CuRhSnS4 (space group Imma) by r2SCAN with spin–orbit coupling (remark: The undoped crystal's own electrons and holes change the coefficient by 10 μV/K or more up to 10¹⁸ per cm³ at 600 K and up to 10¹⁹ at 900 K, and the second set's often at heavier doping and lower temperature too. Those values, of which some even have their sign reversed, hang on the gap, and on giving electrons and holes the same relaxation time. r2SCAN usually makes a gap too narrow. HSE06 gives these bands a gap of 1.55 eV) => undoped conductivity over relaxation time (600 K) 0.0032 ×10¹⁸ per Ω m s, undoped conductivity over relaxation time (900 K) 0.10 ×10¹⁸ per Ω m s
BaPd (space group Cmcm) by r2SCAN with spin–orbit coupling (remark: The undoped crystal's own electrons and holes change the coefficient by 10 μV/K or more up to 10²⁰ per cm³ at 300 K, up to 10²¹ at 600 K and up to 10²¹ at 900 K, and the second set's often at heavier doping and lower temperature too. Those values hang on the overlap, and on giving electrons and holes the same relaxation time) => undoped conductivity over relaxation time (c, 300 K) 70 ×10¹⁸ per Ω m s, undoped conductivity over relaxation time (c, 600 K) 80 ×10¹⁸ per Ω m s, undoped conductivity over relaxation time (c, 900 K) 96 ×10¹⁸ per Ω m s
BiRhS (space group P213) by r2SCAN with spin–orbit coupling (remark: The undoped crystal's own electrons and holes change the coefficient by 10 μV/K or more up to 10¹⁹ per cm³ at 600 K and up to 10²⁰ at 900 K, and the second set's often at heavier doping and lower temperature too. Those values hang on the gap, and on giving electrons and holes the same relaxation time. r2SCAN usually makes a gap too narrow. HSE06 gives these bands a gap of 0.74 eV) => undoped conductivity over relaxation time (300 K) 0.0011 ×10¹⁸ per Ω m s, undoped conductivity over relaxation time (600 K) 0.24 ×10¹⁸ per Ω m s, undoped conductivity over relaxation time (900 K) 1.8 ×10¹⁸ per Ω m s
Cu2CdIn2Se5 (space group Cm) by r2SCAN with spin–orbit coupling (remark: The undoped crystal's own electrons and holes change the coefficient by 10 μV/K or more up to 10¹⁹ per cm³ at 300 K, up to 10²⁰ at 600 K and up to 10²⁰ at 900 K, and the second set's often at heavier doping and lower temperature too. Those values, of which some even have their sign reversed, hang on the gap, and on giving electrons and holes the same relaxation time. r2SCAN can close a real gap. HSE06 gives these bands a gap of 0.58 eV) => undoped conductivity over relaxation time (300 K) 0.88 ×10¹⁸ per Ω m s, undoped conductivity over relaxation time (600 K) 2.0 ×10¹⁸ per Ω m s, undoped conductivity over relaxation time (900 K) 3.5 ×10¹⁸ per Ω m s
Ba2Ni3O8 (space group C2/m) by r2SCAN+U with spin–orbit coupling (remark: The undoped crystal's own electrons and holes change the coefficient by 10 μV/K or more up to 10¹⁸ per cm³ at 600 K and up to 10¹⁹ at 900 K, and the second set's often at heavier doping and lower temperature too. Those values hang on the gap, and on giving electrons and holes the same relaxation time. HSE06 gives these bands a gap of 2.23 eV) => undoped conductivity over relaxation time (best conducting, 600 K) 0.0021 ×10¹⁸ per Ω m s, undoped conductivity over relaxation time (best conducting, 900 K) 0.067 ×10¹⁸ per Ω m s, undoped conductivity over relaxation time (second, 600 K) 0.0014 ×10¹⁸ per Ω m s, undoped conductivity over relaxation time (second, 900 K) 0.045 ×10¹⁸ per Ω m s, undoped conductivity over relaxation time (third, 600 K) 0.00027 ×10¹⁸ per Ω m s, undoped conductivity over relaxation time (third, 900 K) 0.0096 ×10¹⁸ per Ω m s
Hf2TiNi4Sb4 (space group I-42m) by r2SCAN with spin–orbit coupling (remark: The undoped crystal's own electrons and holes change the coefficient by 10 μV/K or more up to 10¹⁸ per cm³ at 600 K and up to 10¹⁹ at 900 K, and the second set's often at heavier doping and lower temperature too. Those values hang on the gap, and on giving electrons and holes the same relaxation time. HSE06 gives these bands a gap of 0.73 eV) => undoped conductivity over relaxation time (300 K) 1.4e-05 ×10¹⁸ per Ω m s, undoped conductivity over relaxation time (600 K) 0.022 ×10¹⁸ per Ω m s, undoped conductivity over relaxation time (900 K) 0.33 ×10¹⁸ per Ω m s
PrAgSn (space group P63mc) by r2SCAN with spin–orbit coupling (remark: The undoped crystal's own electrons and holes change the coefficient by 10 μV/K or more up to 10²⁰ per cm³ at 300 K, up to 10²⁰ at 600 K and up to 10²⁰ at 900 K, and the second set's often at heavier doping and lower temperature too. Those values, of which some even have their sign reversed, hang on the overlap, and on giving electrons and holes the same relaxation time. r2SCAN can close a real gap. In the DFT code and without spin-orbit coupling, HSE06 gives these bands no gap) => undoped conductivity over relaxation time (a, 300 K) 61 ×10¹⁸ per Ω m s, undoped conductivity over relaxation time (a, 600 K) 61 ×10¹⁸ per Ω m s, undoped conductivity over relaxation time (a, 900 K) 62 ×10¹⁸ per Ω m s, undoped conductivity over relaxation time (c, 300 K) 22 ×10¹⁸ per Ω m s, undoped conductivity over relaxation time (c, 600 K) 24 ×10¹⁸ per Ω m s, undoped conductivity over relaxation time (c, 900 K) 28 ×10¹⁸ per Ω m s
Ti2Ni2InSb (space group I-42d) by HSE06 with spin–orbit coupling => undoped conductivity over relaxation time (a, 300 K) 5.6e-05 ×10¹⁸ per Ω m s, undoped conductivity over relaxation time (a, 600 K) 0.053 ×10¹⁸ per Ω m s, undoped conductivity over relaxation time (a, 900 K) 0.64 ×10¹⁸ per Ω m s, undoped conductivity over relaxation time (c, 300 K) 5e-05 ×10¹⁸ per Ω m s, undoped conductivity over relaxation time (c, 600 K) 0.051 ×10¹⁸ per Ω m s, undoped conductivity over relaxation time (c, 900 K) 0.61 ×10¹⁸ per Ω m s
Cu2ZnSnTe2Se2 (space group C2) by r2SCAN with spin–orbit coupling (remark: The undoped crystal's own electrons and holes change the coefficient by 10 μV/K or more up to 10¹⁹ per cm³ at 300 K, up to 10²⁰ at 600 K and up to 10²⁰ at 900 K, and the second set's often at heavier doping and lower temperature too. Those values, of which some even have their sign reversed, hang on the gap, and on giving electrons and holes the same relaxation time. r2SCAN usually makes a gap too narrow. HSE06 gives these bands a gap of 0.50 eV) => undoped conductivity over relaxation time (third, 300 K) 0.48 ×10¹⁸ per Ω m s, undoped conductivity over relaxation time (third, 600 K) 2.0 ×10¹⁸ per Ω m s, undoped conductivity over relaxation time (third, 900 K) 4.3 ×10¹⁸ per Ω m s
Ca3Mg2Cu2As4 (space group P-3m1) by HSE06 with spin–orbit coupling => undoped conductivity over relaxation time (600 K) 0.0017 ×10¹⁸ per Ω m s, undoped conductivity over relaxation time (900 K) 0.051 ×10¹⁸ per Ω m s
Ti2TlC MAX phase by r2SCAN with spin–orbit coupling (remark: The undoped crystal's own electrons and holes change the coefficient by 10 μV/K or more up to 10²¹ per cm³ at 300 K, up to 10²¹ at 600 K and up to 10²¹ at 900 K, and the second set's often at heavier doping and lower temperature too. Those values hang on the overlap, and on giving electrons and holes the same relaxation time. r2SCAN can close a real gap. HSE06 gives these bands no gap) => undoped conductivity over relaxation time (300 K) 250 ×10¹⁸ per Ω m s, undoped conductivity over relaxation time (600 K) 250 ×10¹⁸ per Ω m s, undoped conductivity over relaxation time (900 K) 250 ×10¹⁸ per Ω m s
Ca2Ir2Si (space group C2/c) by HSE06 with spin–orbit coupling => undoped conductivity over relaxation time (300 K) 130 ×10¹⁸ per Ω m s, undoped conductivity over relaxation time (600 K) 120 ×10¹⁸ per Ω m s, undoped conductivity over relaxation time (900 K) 120 ×10¹⁸ per Ω m s
CuGeSiP3 (space group Cm) by r2SCAN with spin–orbit coupling (remark: The undoped crystal's own electrons and holes change the coefficient by 10 μV/K or more up to 10²⁰ per cm³ at 300 K, up to 10²⁰ at 600 K and up to 10²⁰ at 900 K, and the second set's often at heavier doping and lower temperature too. Those values, of which some even have their sign reversed, hang on the overlap, and on giving electrons and holes the same relaxation time. r2SCAN can close a real gap. HSE06 gives these bands a gap of 0.37 eV) => undoped conductivity over relaxation time (third, 300 K) 1.8 ×10¹⁸ per Ω m s, undoped conductivity over relaxation time (third, 600 K) 3.7 ×10¹⁸ per Ω m s, undoped conductivity over relaxation time (third, 900 K) 5.8 ×10¹⁸ per Ω m s
Sr2AgCuSe2F2 (space group P-4m2) by r2SCAN with spin–orbit coupling => undoped conductivity over relaxation time (a, 900 K) 0.00092 ×10¹⁸ per Ω m s, undoped conductivity over relaxation time (c, 900 K) 0.00048 ×10¹⁸ per Ω m s
Ge3TeSe2 (space group P3m1) by r2SCAN with spin–orbit coupling (remark: The undoped crystal's own electrons and holes change the coefficient by 10 μV/K or more up to 10¹⁸ per cm³ at 600 K and up to 10¹⁹ at 900 K, and the second set's often at heavier doping and lower temperature too. Those values, of which some even have their sign reversed, hang on the gap, and on giving electrons and holes the same relaxation time. r2SCAN usually makes a gap too narrow. HSE06 gives these bands a gap of 0.55 eV) => undoped conductivity over relaxation time (a, 300 K) 0.00081 ×10¹⁸ per Ω m s, undoped conductivity over relaxation time (a, 600 K) 0.14 ×10¹⁸ per Ω m s, undoped conductivity over relaxation time (a, 900 K) 1.1 ×10¹⁸ per Ω m s, undoped conductivity over relaxation time (c, 600 K) 0.17 ×10¹⁸ per Ω m s, undoped conductivity over relaxation time (c, 900 K) 1.2 ×10¹⁸ per Ω m s
Zr2NiRuBi2 (space group I-42d) by r2SCAN with spin–orbit coupling (remark: The undoped crystal's own electrons and holes change the coefficient by 10 μV/K or more up to 10¹⁸ per cm³ at 600 K and up to 10¹⁹ at 900 K, and the second set's often at heavier doping and lower temperature too. Those values, of which some even have their sign reversed, hang on the gap, and on giving electrons and holes the same relaxation time. HSE06 gives these bands a gap of 0.67 eV) => undoped conductivity over relaxation time (300 K) 6e-05 ×10¹⁸ per Ω m s, undoped conductivity over relaxation time (600 K) 0.031 ×10¹⁸ per Ω m s, undoped conductivity over relaxation time (900 K) 0.36 ×10¹⁸ per Ω m s